Task: estimate the DFT (r2SCAN) result for Na$_{7}$O$_{6}$P in No. 72.
Answer: field gradient Vzz (P) 0.93 ×10²¹ V/m² and field gradient's asymmetry (P) 0.22

Q: What does DFT (r2SCAN) give for FeAl2S4 in I-42m?
A: The field gradient Vzz (Fe) is 14.0 ×10²¹ V/m², the field gradient's asymmetry (Fe) is 0.01, the field gradient Vzz (Al) is 0.25 ×10²¹ V/m², the field gradient's asymmetry (Al) is 0.01, the quadrupole coupling size (Al) is 0.881 MHz and the highest NQR line (Al) is 0.264 MHz.

Task: estimate the DFT (r2SCAN) result for Ag$_{2}$Mg$_{8}$Sn in No. 12.
Answer: field gradient Vzz (Ag) -5.43 ×10²¹ V/m², field gradient's asymmetry (Ag) 0.76, field gradient Vzz (Sn) 11.2 ×10²¹ V/m² and field gradient's asymmetry (Sn) 0.28

Task: estimate the DFT (r2SCAN) result for HfCu4Zn5 in P4/mmm.
Answer: field gradient Vzz (Hf) 7.20 ×10²¹ V/m², field gradient's asymmetry (Hf) 0.00, quadrupole coupling size (Hf) 587 MHz and highest NQR line (Hf) 126 MHz

Q: What does DFT (r2SCAN) give for Mn$_{2}$V$_{9}$ in No. 12?
A: The field gradient Vzz (Mn) is -0.90 ×10²¹ V/m², the field gradient's asymmetry (Mn) is 0.40, the quadrupole coupling size (Mn) is 7.20 MHz and the highest NQR line (Mn) is 2.10 MHz.

Task: estimate the r²SCAN+U result for ZnMn3F8 in C222.
Answer: field gradient Vzz (Zn) -1.48 ×10²¹ V/m², field gradient's asymmetry (Zn) 0.71, quadrupole coupling size (Zn) 4.37 MHz and highest NQR line (Zn) 1.21 MHz

Q: What does DFT (r2SCAN) give for Al$_{8}$BeMg$_{3}$O$_{16}$ in No. 186?
A: The field gradient Vzz (Be) is -0.162 ×10²¹ V/m², the field gradient's asymmetry (Be) is 0.00, the quadrupole coupling size (Be) is 0.207 MHz and the highest NQR line (Be) is 0.103 MHz.

Q: What does DFT (r2SCAN) give for AsCu$_{3}$S in No. 11?
A: The field gradient Vzz (As) is 3.05 ×10²¹ V/m², the field gradient's asymmetry (As) is 0.37, the quadrupole coupling size (As) is 22.9 MHz, the highest NQR line (As) is 11.7 MHz, the field gradient Vzz (S) is 2.87 ×10²¹ V/m² and the field gradient's asymmetry (S) is 0.30.

Task: estimate the DFT (r2SCAN) result for Cu$_{3}$O$_{6}$V in No. 36.
Answer: field gradient Vzz (V) -0.78 ×10²¹ V/m², field gradient's asymmetry (V) 0.45, quadrupole coupling size (V) 0.980 MHz and highest NQR line (V) 0.205 MHz

Task: estimate the r²SCAN+rVV10 result for Li2TlInTe4 in I-4.
Answer: field gradient Vzz (Tl) 0.26 ×10²¹ V/m², field gradient's asymmetry (Tl) 0.00, field gradient Vzz (In) 0.77 ×10²¹ V/m², field gradient's asymmetry (In) 0.00, quadrupole coupling size (In) 14.5 MHz and highest NQR line (In) 2.41 MHz

Task: estimate the r²SCAN+rVV10 result for AsInTe$_{3}$ in No. 11.
Answer: field gradient Vzz (In) 1.37 ×10²¹ V/m², quadrupole coupling size (In) 25.6 MHz, highest NQR line (In) 4.26 MHz, field gradient Vzz (As) 3.13 ×10²¹ V/m² and field gradient's asymmetry (As) 0.97

Task: estimate the DFT (r2SCAN) result for Ge$_{4}$Sc$_{2}$Zr$_{3}$ in No. 14.
Answer: field gradient Vzz (Sc) 1.20 ×10²¹ V/m², field gradient's asymmetry (Sc) 0.86, quadrupole coupling size (Sc) 6.40 MHz and highest NQR line (Sc) 1.26 MHz

Task: estimate the DFT (r2SCAN) result for Ag$_{2}$O$_{5}$Sr$_{3}$ in No. 71.
Answer: field gradient Vzz (Ag) 14.5 ×10²¹ V/m² and field gradient's asymmetry (Ag) 0.07

Q: What does DFT (r2SCAN) give for GaPd$_{8}$Te$_{2}$ in No. 12?
A: The field gradient Vzz (Ga) is 5.68 ×10²¹ V/m², the field gradient's asymmetry (Ga) is 0.59, the quadrupole coupling size (Ga) is 23.5 MHz, the highest NQR line (Ga) is 12.4 MHz, the field gradient Vzz (Te) is 4.20 ×10²¹ V/m² and the field gradient's asymmetry (Te) is 0.53.

Task: estimate the DFT (r2SCAN) result for PdRu$_{2}$Zn$_{9}$ in No. 123.
Answer: field gradient Vzz (Ru) -1.25 ×10²¹ V/m², field gradient's asymmetry (Ru) 0.00, quadrupole coupling size (Ru) 13.9 MHz, highest NQR line (Ru) 4.16 MHz, field gradient Vzz (Pd) -0.81 ×10²¹ V/m² and field gradient's asymmetry (Pd) 0.00

Task: estimate the DFT (r2SCAN) result for B$_{2}$Ca$_{3}$Ni$_{6}$Ru in No. 166.
Answer: field gradient Vzz (Ni) -2.31 ×10²¹ V/m², field gradient's asymmetry (Ni) 0.02, quadrupole coupling size (Ni) 9.03 MHz, highest NQR line (Ni) 4.52 MHz, field gradient Vzz (Ru) -14.1 ×10²¹ V/m² and field gradient's asymmetry (Ru) 0.00